Calculated properties

According to r2SCAN+rVV10, tetragonal Rb₂OsCl₆ [I4/mmm, #139] has an electron effective mass m* of 16.00 m_0.

According to DFT (r2SCAN), triclinic CsNaHg₂F₈ [P1̄, #2] has an electron effective mass m* of 14.00 m_0.

According to DFT (r2SCAN), tetragonal LaIrGeN [P4/nmm, #129] has an ε_2 at 3 eV excluding the intraband (Drude) term of 9.9 and an ε_2 at 5 eV excluding the intraband (Drude) term of 8.1.

At the DFT (r2SCAN) level, orthorhombic ditantalum pentoxide [Pmmn, #59] shows a phonon thermal conductivity κ_ph in the direction where it is highest, from the Boltzmann equation with r2SCAN at room temperature of 17.51 W/(m·K).

According to r2SCAN+rVV10, Na8UO6 [R-3] (at 600 K) has a lattice thermal conductivity κ_L of 2.1 W/(m·K), a lattice contribution to thermal conductivity in the isotopically pure limit of 2.1 W/(m·K), a lattice thermal conductivity including grain-boundary scattering (100 nm grains) of 1.7 W/(m·K), a phonon thermal diffusivity of 0.88 mm²/s, a constant-volume heat capacity of 2.35 MJ/(m³ K) and a mode-heat-capacity-weighted average anharmonic linewidth as a percentage of frequency of 7.5.

According to DFT (r2SCAN), Ta2RhB2 [P4/mbm] has an E_form of -0.72 eV atom⁻¹.

At the r2SCAN+U level, monoclinic KNi₃SbO₆ [C2/m, #12] shows an E_form of -1.48 eV atom⁻¹.

At the r2SCAN+rVV10 level, rhombohedral Ba₂PtCu [R3m, #160] shows a shear modulus of 7.0 GPa, a modulus of elasticity in tension of 19.0 GPa, a transverse contraction ratio of 0.35, a ρ of 6.17 g cm⁻³, a bulk modulus of elasticity of 18.7 GPa and a Ranganathan–Ostoja-Starzewski anisotropy index of 8.9.

According to r2SCAN+rVV10, 2H-niobium(IV) selenide [P6₃/mmc, #194] has an α_a (300 K) of 7.2 ×10⁻⁶ K⁻¹, an α_b (300 K) of 7.2 ×10⁻⁶ K⁻¹ and an α_c(300 K) of 12.2 ×10⁻⁶ K⁻¹.

According to DFT (r2SCAN), a crystalline Nb₃WC₄ electrode on amorphous Al₂O₃, interfacial oxygen 2 nm⁻² (remark: a learned potential made the glass; this method failed its lab check) has an EWF of 5.353 eV.

At the DFT (r2SCAN) level, orthorhombic CaRhCu [Imma, #74] shows an elastic stiffness constant C11 of 141 GPa, an elastic stiffness constant C12 of 71.7 GPa, an elastic stiffness constant C13 of 85.4 GPa, an elastic stiffness constant C22 of 191 GPa, an elastic stiffness constant C23 of 83.8 GPa and an elastic stiffness constant C33 of 147 GPa.

At the DFT (r2SCAN) level, monoclinic Sr₂BiPuO₆ [C2/m, #12] shows a volume per atom of 15.9 Å3/atom.

According to DFT (r2SCAN), RhPdCuIn [F-43m] has a minimum Pd–Cu interatomic distance of 2.68 angstrom, a minimum Rh–Cu interatomic distance of 2.68 angstrom and a minimum Rh–In interatomic distance of 2.68 angstrom.

According to DFT (r2SCAN), the Se 3d XPS peak of orthorhombic zirconium triselenide [Cmcm, #63] (reference: 2H-NbSe2, in space group 194) has a core-level binding energy referenced to the VBM of 53.67 eV, a XPS chemical shift of 0.57 eV, an initial-state term of the binding energy shift ΔE_B of 0.13 eV and a final-state contribution to the core-level shift of 0.44 eV.

According to DFT (r2SCAN), HfNiIrGa [I-4m2] has a Hf-site field-gradient asymmetry parameter of 0.00, a principal EFG component V_zz at the Ni site of -5.40 ×10²¹ V/m² and a Ni-site field-gradient asymmetry parameter of 0.00.

At the r2SCAN+rVV10 level, 121Sb Mössbauer spectroscopy of rhombohedral LaScSb₂ [R3̄m, #166] shows an antimony isomer shift referenced to InSb of 1.09 mm/s, a signed quadrupole coupling constant (QCC) of Sb of -0.36 mm/s, a principal EFG component V_zz at the Sb site of 0.81 ×10²¹ V/m² and a Sb-site field-gradient asymmetry parameter of 0.00.